{"formula": "zinc-blende CdTe", "sg": "F-43m", "xc": "DFT (PBEsol)", "cell volume (Z = 4) [Å³]": 273.7, "volume per atom [Å³]": 34.22}
{"formula": "CdGa2Se4 (cadmium gallium selenide)", "sg": "C2", "xc": "PET-OMat-S+D3(BJ) (machine-learned potential)", "unit cell volume [Å³]": 357.8, "number of atoms in the cell": 14, "volume per atom [Å³]": 25.56}
{"formula": "w-boron nitride", "xc": "DFT (PBE)", "cell volume V (Z = 2) [Å³]": 23.94, "volume per atom [Å³]": 5.985}
{"formula": "La3ScSb5", "sg": "P6_3/mcm", "xc": "PET-OMat-S (machine-learned potential)", "cell volume V (18 atoms) [Å³]": 515.0}
{"formula": "SnIn", "sg": "Imma", "xc": "vdW-DF2", "remark": "doubtful: it relaxed to a cell whose proportions differ from the given one's by over 8%", "volume of the unit cell [Å³]": 546.6, "number of formula units Z": 8}
{"formula": "ZrHgS2", "sg": "R-3m", "xc": "PET-OMAD-S (machine-learned potential)", "unit cell volume (hexagonal axes) [Å³]": 283.1, "number of atoms in the cell": 12}
{"formula": "K2NiPd3F12", "sg": "P1", "xc": "r2SCAN+U", "cell volume [Å³]": 301.5, "number of formula units Z": 1}
{"formula": "SnGe4Se4Te", "sg": "R3m", "xc": "rVV10", "unit cell volume (hexagonal axes) [Å³]": 792.7, "number of formula units Z": 3}